Formula	Symmetry	Functional	Reflectance (450 nm) [%]	Reflectance (550 nm) [%]	Reflectance (633 nm) [%]	Reflectance (650 nm) [%]
Y3Mg3CuAgAu	P-6	r2SCAN meta-GGA	54	67	66	67
Pd4CuGaP	P4/mmm	r2SCAN meta-GGA	53	56	56	56
La2Pd3ZnP4	P-4m2, tetragonal	r2SCAN meta-GGA	46	43	41	41
Fe2Ni9Ga	P4/mmm, tetragonal	r2SCAN meta-GGA	64	69	70	70
Cu2Au4GaSb	R-3m, rhombohedral	r2SCAN meta-GGA	62	70	72	73
Y4Ru2Pd	R-3m	r2SCAN meta-GGA	49	54	60	61
BaIrIn3	I4mm	r2SCAN meta-GGA	41	50	60	62
YNi2Al	R-3m, rhombohedral	r2SCAN meta-GGA	55	59	60	61